Crystal  Symmetry  Functional  Result
CaHg2O2  Cmc21  DFT-r2SCAN  unit cell volume (Z = 4) 375.8 Å³; volume per atom 18.79 Å³
Ga3AlP2As2  Cm  DFT-r2SCAN  unit cell volume 344.5 Å³; number of atoms in the cell 16